Calculated properties

When orthorhombic Ir3RuNi2Ba3As6 (F222, no. 22) is calculated with DFT-r2SCAN, the unit cell volume (Z = 4) is 1266 Å³ and the volume per atom is 21.10 Å³.
When monoclinic Ir2TaHf (Pm, no. 6) is calculated with DFT-r2SCAN, the unit cell volume (Z = 1) is 68.33 Å³.
We ran HSEsol on RbAu (Pm-3m) and found that its unit cell volume is 67.00 Å³, its number of atoms in the cell is 2 and its volume per atom is 33.50 Å³.
When Ni20B6Sn3 (Fm-3m) is calculated with PET-OMat-S (machine-learned potential), the unit cell volume (Z = 4) is 1215 Å³.